Calculated properties

## SrMgPd2Hg in F222, orthorhombic
SevenNet-0 (machine-learned potential) results
cell volume V: 455.9 Å³
number of formula units Z: 4
volume per atom: 22.79 Å³

## H2Mg2SiO5 in Imm2, orthorhombic
r²SCAN results
unit cell volume (Z = 4): 460.2 Å³

## InGa5N6 in Cm, monoclinic
r²SCAN results
cell volume (24 atoms): 290.0 Å³

## hexagonal MnPtGa in P63/mmc
r²SCAN results
conventional cell volume (Z = 2): 90.36 Å³

## AuGaS2 in C2/m, monoclinic
PBE results
conventional cell volume: 147.6 Å³
number of formula units Z: 2
volume per atom: 18.45 Å³

## LaCuGeH in P-3m1, trigonal
r²SCAN results
cell volume (Z = 2): 135.2 Å³
volume per atom: 16.90 Å³

## fluorite-type PbF2
r2SCAN+D3 results
unit cell volume (Z = 4): 205.8 Å³
volume per atom: 17.15 Å³

## PbPdBr6 in P4_2/m, tetragonal
r2SCAN+rVV10 results
cell volume (Z = 2): 474.1 Å³
volume per atom: 29.63 Å³